First-principles data

Compound; Space group; Method; Mean electron mass [electron masses]
monoclinic BaLaBi2Se6; P2_1/c, no. 14; r2SCAN+rVV10; 0.34
C11H13CrNO5S; P-1; r2SCAN+rVV10; 8.30